Calculated properties

When Ti4ZnSi7 (I-4m2) is calculated with r2SCAN+DMFT at 600 K with a fixed double counting, the magnetic-ion share of the DMFT DOS at the gap edge where that share is smaller (0 if gapless or if a wide band sets the gap) is 0.00 % and the electronic heat capacity coefficient by DMFT is 11 mJ/(mol K²).

We ran r2SCAN, harmonic, at constant volume on rhombohedral Li4ZnGa2 (#166) and found that its r2SCAN harmonic phonon heat capacity at 298 K is 154.0 J/(mol K).

When amorphous Si62C38 at 2.430 g/cm³ is calculated with r2SCAN+rVV10 (remark: a learned potential made the glass), the S_vib at T = 300 K is 1.61 k_B per atom and the zero-point energy is 87.3 meV atom⁻¹.

When tetragonal Ti2NiAg (#123) (using the Sc2NiAg cell parameters) is calculated with PBEsol+DMFT, the γ is 28.168 mJ/(mol K²).